Simulation summary

crystal & symmetry & case & functional & lowest ω_opt(Γ) (< 0 if imaginary) [cm⁻¹] \\
\hline
monoclinic LaIn2BiTe4 & P2/m, No. 10 & biaxial ε_∥ = +3.6%, (001) plane & LDA & 13.67 \\